Calculated properties

When MoW6Ta3 in P4/mmm is calculated with r2SCAN meta-GGA, the cell volume V is 163.9 Å³ and the number of atoms in the cell is 10.
When Ga2AuBa in Cmcm is calculated with SOGGA, the volume of the unit cell is 376.6 Å³ and the number of formula units Z is 4.